First-principles data

- Mg₂TeO₄F₂ [C2/m, #12]: hybrid DFT (HSE06) calculated least direct gap 3.67 eV
- SrLi₄Sb₂ [P6₃/mmc, #194]: hybrid DFT (HSE06) calculated least direct gap 1.77 eV
- PdMn₂CaO₆ [Cmmm, #65]: r2SCAN+U calculated least direct gap 0.48 eV
- GaIBr₄Cl₄ [C2, #5]: hybrid DFT (HSE06) calculated least direct gap 2.69 eV
- HfZr2I2Br4 [Cm]: hybrid DFT (HSE06) calculated least direct gap 1.67 eV
- TiLi₂N₂ [P4̄m2, #115]: hybrid DFT (HSE06) calculated least direct gap 3.75 eV, density 3.05 g/cm³, energy above competing phases 165 meV/atom
- TaAgO₃ [R3̄c, #167]: hybrid DFT (HSE06) calculated least direct gap 3.54 eV
- Nb2Ir2GaAs [P-4m2]: DFT (r2SCAN) calculated least direct gap 0.31 eV
- TiCu₂Li₂S₄ [I4̄2m, #121]: hybrid DFT (HSE06) calculated least direct gap 2.91 eV, density 3.05 g/cm³, energy above competing phases -1 meV/atom
- LiAsF₆ [R3̄, #148]: r2SCAN0 calculated least direct gap 10.21 eV, density 3.57 g/cm³, energy above competing phases -145 meV/atom
- Cs₂CO₃ [P2₁/c, #14]: hybrid DFT (HSE06) calculated least direct gap 5.10 eV
- TlSe-type KInS2 [I4/mcm]: hybrid DFT (HSE06) calculated least direct gap 3.30 eV